First-principles data

formula	symmetry	case	functional	remark	result	measured
La2AuGa	#11	-	DFT-r2SCAN	-	intensity reflection coefficient at 450 nm 50 %; intensity reflection coefficient at 550 nm 59 %; intensity reflection coefficient at 633 nm 56 %; intensity reflection coefficient at 650 nm 55 %	-
BiSiTe3	#148	-	r2SCAN and r2SCAN+rVV10	-	high-frequency dielectric constant 13.1; ionic dielectric constant ε_ion 11.9; optical index n 3.62; birefringence 0.864; normal-incidence reflectivity from ε∞ 0.322; optical polarizability 32.2 Å³ per formula unit	-
Mo2ZnC	P-6m2	-	DFT-HSE06	-	lowest zone-center optical phonon frequency (negative if imaginary) 108.2 cm-1	-
CeSn3	#221	-	PBE+D3	-	a-axis lattice constant 4.655 Å	a = 4.71 Å (L1_2)
L12-ordered CrPt3	-	-	PBE+D3	-	formation energy from the elements -0.2 eV per atom	-
Li2Sn(OH)6·2H2O	#14	valence-band holes	HSE06 + SOC	The holes are so heavy that they may hop rather than move in bands, which the calculation assumes	peak relaxation-time-normalized power factor at 300 K 7.4 ×10¹⁰ W/(m K² s); peak relaxation-time-normalized power factor at 600 K 7.9 ×10¹⁰ W/(m K² s); peak relaxation-time-normalized power factor at 900 K 8.8 ×10¹⁰ W/(m K² s)	-
BeAl2SnN4	I-42m	(001) surface	DFT-r2SCAN	may be polar	surface energy 2.7 J/m2	-
CuAu-I Ga0.5Al0.5As	-	gallium vacancy	DFT-HSE06	further charges may be stable	no-phonon line energy for electron trapping by the defect in charge state -1 1.03 eV; E_rel (e⁻ capture at q = -1) 0.20 eV; avg. phonon energy (e⁻ capture at q = -1) 26 meV; peak photon energy emitted if electron capture by the -1 charge state is radiative 0.83 eV	-
Mg3Au4Zn4	Immm	-	DFT-r2SCAN	-	interband ε2 at 3 eV 6.0; interband ε2 at 5 eV 3.0	-
NbV2Ga4	I4/mmm	-	DFT-r2SCAN	-	distance between nearest gallium atoms 2.53 Å; distance between nearest vanadium atoms 2.58 Å; minimum Nb–Ga interatomic distance 2.72 Å	-
Ba6PtSb2N	#14	-	r2SCAN+rVV10	-	volume 37 Å^3/atom	-
CaMg5P4	P-3m1	-	DFT-r2SCAN	-	heat capacity per unit mass at constant volume and 298 K 0.778 kJ/(kg K)	-
selenium dioxide	#141	-	optB88-vdW	-	energy per atom referenced to the P1 structure 259.6 meV per atom	-
α-gallium arsenate	-	-	DFT-r2SCAN	-	number of electrons in occupied 4s states per Ga atom 0.5; Ga 4s-band center vs. VBM (occupied states) -6.04 eV; number of electrons in occupied 4p states per Ga atom 0.8; Ga 4p-band center vs. VBM (occupied states) -3.43 eV; number of electrons in occupied 4s states per As atom 0.5; As 4s-band center vs. VBM (occupied states) -8.17 eV	-
Ti2AuB2	#65	-	DFT-r2SCAN	-	density of states at the Fermi level 0.34 per eV per atom	-
platinum ditelluride	#63	-	r2SCAN+rVV10	-	interband ε2 at 3 eV 11; interband ε2 at 5 eV 7.5	-